First-principles data

At the optB88-vdW level, RePtS2Se2 (Cm) (in the TaPtS2Se2 lattice) shows a density of states within about 0.2 eV of the Fermi level of 0.668 states/eV per atom.
At the PET-MAD-S 1.6 (machine-learned potential) level, KNa2YBr6 (R3) shows an elastic constant C44 of 7.97 GPa, a highest zone-centre vibration of the computed cell of 197.4 cm⁻¹, a Poisson's ratio (Hill average) of 0.328, a longitudinal speed of sound in a polycrystal of 2.748 km/s, a transverse speed of sound in a polycrystal of 1.389 km/s and an elastic Debye temperature of 144.2 K.